First-principles data

Compound & Theory & Remark & Result \\
\hline
amorphous B58N29C8H5 at 2.771 g/cm³ & r2SCAN+rVV10 & a learned potential made the glass & average Born dynamical charge of boron 1.41 e; average Born dynamical charge of carbon -1.99 e; average Born dynamical charge of hydrogen -0.03 e; average Born dynamical charge of nitrogen -2.27 e \\
a-(ZnO)0.73(SiO2)0.27 & r2SCAN+rVV10 & a learned potential made the glass & average Born dynamical charge of oxygen -1.86 e; average Born dynamical charge of silicon 3.17 e; average Born dynamical charge of zinc 2.07 e \\